Calculated properties

## SrCaCu4 (space group Imm2)
DFT-PBEsol results
magnetic moment: 0.00 μ_B/atom

## MgZn2AlN3 (space group R3m)
DFT-r2SCAN results
magnetic moment: 0.00 μ_B/atom

## trigonal potassium zinc nickel fluoride K3Zn2NiF9 (space group P-3m1)
r²SCAN+U results
magnetic moment: 0.00 μ_B/atom

## LiMg6Ga2AlTe9 (space group Cm)
r²SCAN+rVV10 results
magnetic moment: 0.00 μ_B/atom